Computed values

tetragonal Sc4PdZn (P4/mmm, #123) by r2SCAN => unit cell volume (Z = 1) 122.8 Å³